crystal  symmetry  theory  remark  result
OsPS  P21/c, monoclinic  r2SCAN+rVV10  -  unit-cell volume (Z = 4) 181.0 Å³
Pa6BCl15  Im-3m, cubic  r2SCAN+rVV10  -  cell volume (Z = 2) 1231 Å³
W3Ni  Pm-3m, cubic  PBEsol  -  unit cell volume (Z = 1) 57.68 Å³
K2HfF4BrCl  Cm, monoclinic  r²SCAN  -  conventional cell volume (Z = 2) 389.1 Å³
Mg2Zn4S5Se  P1, triclinic  HSE06  -  volume of the unit cell (12 atoms) 256.3 Å³
Ni8PbBi  Cm  r2SCAN+rVV10  -  volume of the conventional unit cell (20 atoms) 291.0 Å³
PtS2  P-3m1, trigonal  PBE+D3(BJ)  -  unit cell volume 51.77 Å³; number of atoms in the cell 3
K2BeGeCl6  R3, rhombohedral  PBEsol  doubtful  unit cell volume (hexagonal axes) 882.1 Å³; number of formula units Z 3
Mg4RhNi2Ag  R-3m, rhombohedral  SevenNet-0 (machine-learned potential)  -  unit cell volume (hexagonal axes) 372.9 Å³; number of formula units Z 3; volume per atom 15.54 Å³
TlPd2Se3  P-3m1, trigonal  r2SCAN+rVV10  -  cell volume 270.2 Å³; number of formula units Z 2
MnTeO4  I41md, tetragonal  r2SCAN+U  -  volume of the unit cell (Z = 4) 281.5 Å³
MnCo4Ni8  C2/m, monoclinic  PBEsol  -  cell volume 273.4 Å³; number of atoms in the cell 26
ordered CoAlSn0.5Si0.5  Imma, orthorhombic  GAM  -  unit cell volume (24 atoms) 348.4 Å³
Ta2VN3  Cm, monoclinic  HSE06  -  volume of the conventional unit cell 119.6 Å³; number of formula units Z 2; volume per atom 9.970 Å³
Au3Ag  P63/mmc, hexagonal  SevenNet-l3i5 (machine-learned potential)  -  unit cell volume (8 atoms) 145.1 Å³
BaMg2BiSb  Pnma, orthorhombic  r²SCAN  -  volume of the unit cell 651.6 Å³; number of atoms in the cell 20